Crystal & Space group & Method & Unit cell volume [Å³] & Number of formula units Z \\
\hline
Sr$_2$CaAsBr$_3$ & P4/mmm & PET-OMat-S (machine-learned potential) & 237.9 & 1 \\